DFT results

Task: estimate the r²SCAN result for SrCu2O2 in I4_1/amd.
Answer: bulk elastic modulus 83 GPa